First-principles data

According to DFT (LDA), Cu2CdGeSeS3 (P1) (P1 chemical order, 50% hetero-pairs) (remark: doubtful: it includes the strain energy of another functional's geometry) has an energy relative to the Cm ordering with 67% unlike pairs of 16.71 meV/atom.